Crystal; Space group; Case; Theory; Phonon thermal conductivity in the a direction inside one 100 nm grain [W m⁻¹ K⁻¹]; Lattice thermal conductivity κL of an individual 100 nm crystallite along the b axis [W m⁻¹ K⁻¹]; κL ∥ c (within one 100 nm grain) [W m⁻¹ K⁻¹]
RhYO₃; Pnma; calculated at 600 K; r2SCAN; 2.9; 2.2; 1.9
ScBaSe₂F; P4/mmm; calculated at 300 K; r2SCAN; 2.9; 2.9; 6.2
Mn2PtSe6; C2/m; at 600 K; r2SCAN+rVV10; 2.8; 9.7; 2.1